Formula; Symmetry; Functional; Result
Co-1212 (Sr2YCu2CoO7); -; r2SCAN+U; cell volume (Z = 4) 668.7 Å³
La3CuTiS7; P6_3, #173; DFT-HSE06; cell volume (24 atoms) 550.2 Å³
Sc5Rh4Cu; P4/mmm, #123; DFT-PBEsol; "cell volume (10 atoms) 163.4 Å³; volume per atom 16.34 Å³"
Hf2ZrCrC4; C2/m, #12; PET-OMat-S (machine-learned potential); "cell volume 187.7 Å³; number of formula units Z 2; volume per atom 11.73 Å³"
Ta2VN3; P-6m2, #187; DFT-r2SCAN; cell volume (Z = 1) 60.53 Å³
Ba4Sn3SbO12; Im-3m, #229; DFT-PBEsol; "cell volume (40 atoms) 572.8 Å³; volume per atom 14.32 Å³"
MnGeTeO6; P42nm; DFT-r2SCAN; cell volume (18 atoms) 193.9 Å³
MgHf6B8C3; P-3m1, #164; r2SCAN+rVV10; "cell volume 193.3 Å³; number of atoms in the cell 18"